Calculated properties

## NiCu11Ge3Sb [P21/m], (001) surface
DFT-r2SCAN results
remark: on the NiCuGeSb side of (001), with the saddle 0.05 eV below the gas
r2SCAN activation energy for H$_{2}$ dissociation from the gas phase: 0 eV

## Nb$_{2}$Te$_{2}$S [P2$_{1}$/m], (010)-oriented surface
DFT-r2SCAN results
remark: on (010), with the saddle 0.04 eV below the gas
r2SCAN activation energy for H$_{2}$ dissociation from the gas phase: 0 eV

## Rh$_{7}$CuGe$_{8}$ [Cm], (021)-oriented surface
DFT-r2SCAN results
remark: on the first side of (021), with the saddle 0.10 eV below the gas
r2SCAN activation energy for H$_{2}$ dissociation from the gas phase: 0 eV